Simulation summary

1. tetragonal FeGa₃(001)/cubic ZnGa₂O₄(100) stack: r2SCAN+rVV10 shortest distance across the interface 1.97 angstrom, dipole-induced potential shift at the interface -0.990 eV